DFT results

* BaFe2O4 (barium monoferrite) (Cmc21, #36): HSE06 hybrid DFT computed least direct gap 4.69 eV, density 4.76 g/cm³, energy above competing phases -46 meV/atom; vs lab value: density 4.806 g/cm³ (orthorhombic, X-ray density, XRD Rietveld refinement)
* HgLiCsTe2 (I-4m2, #119): HSE06 hybrid DFT computed least direct gap 1.50 eV, computed band gap with spin-orbit coupling 1.24 eV, computed least direct gap with spin-orbit coupling 1.24 eV